| Compound | Space group | Case | Functional | Remark | Result |
|---|---|---|---|---|---|
| Cu3Ni | I4/mmm, no. 139 | - | r2SCAN meta-GGA | - | plasma energy (a) 6.0 eV; plasma energy (c) 6.5 eV |
| C3Nb4P | R-3m, no. 166 | - | DFT (PBEsol) | - | volume 12.2 Å³/atom |
| O9Pb3TiZr2 | Cm, no. 8 | - | r2SCAN meta-GGA | signs depend on the cell's orientation | piezoelectric strain coefficient (d31) 47.1 pC/N; piezoelectric strain coefficient (d32) 5.8 pC/N; piezoelectric strain coefficient (d33) -52.2 pC/N; piezoelectric strain coefficient (d35) 36.0 pC/N |
| HfS2 on Mo0.5W0.5Se2 | - | - | r2SCAN+rVV10 with HSE06 band edges | this method failed a lab check: barrier for holes | hole barrier from the lower sheet into the upper 1.40 eV |
| Rb6Ba4Ni5Ir5O30 | R-3m | - | r2SCAN meta-GGA | - | bulk modulus 88 GPa |
| S6Ti2V | P-1, no. 2 | - | r2SCAN+rVV10 | - | magnetic moment 0.11 μB/atom |
| Mg6ZnGa2 | C2/m | - | r2SCAN meta-GGA | - | field gradient Vzz (Zn) -2.07 ×10²¹ V/m²; field gradient's asymmetry (Zn) 0.55; quadrupole coupling size (Zn) 6.11 MHz; highest NQR line (Zn) 1.74 MHz; field gradient Vzz (Ga) -0.66 ×10²¹ V/m²; field gradient's asymmetry (Ga) 0.49 |
| C4MoSi3 | P1, no. 1 | neutral C vacancy (site 1 of 4), 32-site supercell, all Δμ = 0 relative to the elemental phases | r2SCAN+SOC | doubtful: it includes the strain energy of another functional's geometry | formation energy 3.15 eV |
| Bi2Te2Se0.733S0.267 | R-3m | random alloy | r2SCAN+rVV10 | - | formation energy -0.34 eV/atom |
| KCdP | P63/mmc | - | DFT-LDA | - | formation energy -0.38 eV/atom |
| MoO8V2 | C2/m, no. 12 | electrons | HSE06 + SOC | - | Seebeck coefficient at 900 K (doping 1e+18 per cm³) -394 μV/K; Seebeck coefficient at 900 K (doping 1e+19 per cm³) -311 μV/K; Seebeck coefficient at 900 K (doping 1e+20 per cm³) -122 μV/K |
| Al(111)/ScB2(0001) interface | - | - | r2SCAN+rVV10 | - | work of separation 3.63 J/m²; shortest distance across 2.12 Å; contact potential -1.63 eV |